First-principles data

Task: estimate the r2SCAN+rVV10 result for Ta2NiS4 in P-3m1.
Answer: states at the Fermi level 0.18 per eV per atom

Q: What does DFT-PBEsol give for Na2CuAsSe4 in I-42m (in the Na2CuAsS4 lattice)?
A: The lowest optical phonon at the zone centre (negative if imaginary) is -26.85 cm⁻¹.

Task: estimate the DFT-r2SCAN result for CoPdPt3 in C2/m.
Answer: largest spin moment within a sphere 2.29 μB

Q: What does DFT-r2SCAN give for Ru6Sn5P in Immm?
A: The density is 10.69 g/cm³, the mean distance to the nearest neighbour is 2.690 Å, the lattice constant a is 4.493 Å, the lattice constant b is 6.340 Å, the lattice constant c is 13.42 Å and the mean distance from the Sn site to its 14 nearest neighbours is 2.936 Å.

Task: estimate the DFT (LDA) result for Hf2V3N5 in P-6m2.
Answer: density of states within about 0.2 eV of the Fermi level 0.391 states/eV per atom

Q: What does r2SCAN+DMFT at 600 K with a fixed double counting give for KFe2P2 in I4/mmm (double counting: fixed, bands: r2scan, kelvin: 600) (remark: with mostly assumed scattering)?
A: The paramagnet's electronic thermal conductivity at 600 K by DMFT is 11.6 W/(m K).

Task: estimate the DFT-PBEsol result for In2Ga3AsBi4 in R3m (in the In2Al3AsBi4 lattice).
Answer: lowest optical phonon at the zone centre (negative if imaginary) 19.46 cm⁻¹

Task: estimate the DFT-HSE06 result for Sr2Mg2Au2Si3Ge in C2.
Answer: energy of formation -0.5 eV per atom

Task: estimate the HISS result for Br substituting for Cl in a sheet of TaGaOCl4 (1 in 16).
Answer: electron affinity 4.7 eV

Task: estimate the r2SCAN+rVV10 with dielectric-dependent hybrid r2SCAN band edges result for AlGaAs2(100) [zincblende (110)] deposited on InGaP2(100) [zincblende (110)] (remark: not checked against measurements).
Answer: valence offset (film less substrate) 0.09 eV and conduction offset (film less substrate) 0.04 eV

Q: What does DFT-r2SCAN give for V3Cr2Ga2 in C2/m?
A: The states at the Fermi level per eV per atom of its element (V 3d) is 1.02, the states at the Fermi level per eV per atom of its element (Cr 3d) is 0.47, the states at the Fermi level per eV per atom of its element (Ga 4s) is 0.009 and the states at the Fermi level per eV per atom of its element (Ga 4p) is 0.11.

Task: estimate the HSE06 + SOC result for free holes in Cs2YbCl4 in I4/mmm (remark: The holes are so heavy that they may hop rather than move in bands, which the calculation assumes).
Answer: highest power factor over relaxation time (300 K) 3.9 ×10¹⁰ W/(m K² s), highest power factor over relaxation time (600 K) 2.7 ×10¹⁰ W/(m K² s) and highest power factor over relaxation time (900 K) 1.9 ×10¹⁰ W/(m K² s)

Task: estimate the DFT-r2SCAN result for Pt2CdZn in P4/mmm.
Answer: bulk modulus 176 GPa

Task: estimate the r2SCAN+rVV10 result for BaZnO2(01-12) covered by ZnTe(100).
Answer: work of separation 1.10 J/m², shortest distance across 1.88 Å and interface dipole 1.38 eV

Task: estimate the DFT-r2SCAN result for Tl2MnTi2S6 in C2/m.
Answer: mean electron mass 1.20 electron masses

Task: estimate the DFT-r2SCAN result for Sr2Au3In4Sn in P-4m2.
Answer: width of hyperbolic range 0.00 eV and mean interband ε2 from 800 to 2500 nm 36